DFT results

Crystal, Space group, Case, Method, Remark, Result
monoclinic Cs2CrTiCl6, C2/m, -, r2SCAN+U, -, calculated band gap 1.1 eV
Cs3Tl5, P4/mmm, -, "r2SCAN+rVV10, from the Fermi surface", -, average Drude plasma frequency 2.01 eV
tetragonal PbZnS2, P-4m2, -, DFT (PBE), -, wavenumber of the lowest-lying optical phonon at the Brillouin zone centre (negative if imaginary) 50.74 cm⁻¹
monoclinic La2AgSBr5, Pm, -, DFT (r2SCAN), -, mass per unit volume 5.48 g/cm^3; energy above the convex hull of competing phases 47 meV/atom; crystal binding energy relative to isolated atoms 4.18 eV per atom
monoclinic CsRbPd2Te4, P2/c, -, Boltzmann equation in r2SCAN+rVV10, -, "orientation-averaged phonon thermal conductivity at room temperature from r²SCAN Boltzmann transport calculations 0.32 W m⁻¹ K⁻¹; r2SCAN BTE phonon thermal conductivity κ_ph in the direction of poorest heat conduction at room temperature 0.21 W m⁻¹ K⁻¹; relative coherence contribution to the lattice thermal conductivity at room temperature (dispersion-corrected r2SCAN) 32 %; mean phonon Γ/ω (r2SCAN+vdW, 300 K) 4.7 %; ratio of maximum to minimum directional lattice thermal conductivity at room temperature from the Boltzmann transport equation with the r2SCAN functional 2.02"
rhombohedral Ti3Pt4, R-3, -, DFT (PBE), -, magnetization M 0.0 Bohr magnetons per atom
TlGeBr2Cl, Cm, -, HSE06 with spin-orbit coupling, -, HSE06 valence-band-edge Rashba constant 0.21 eV Å; overall single-axis fraction of the CBM spin texture (HSE06) 85 %; HSE06+SOC band gap indirectness (E_dir − E_g) 0.00 eV; overall single-axis fraction of the VBM spin texture (HSE06) 52 %; HSE06 VBM valley splitting 0.000 meV
tetragonal YInN2, P4/nmm, "+1.5% biaxial strain in the (001) plane, other dimensions held", DFT (PBE), doubtful, static relative permittivity 181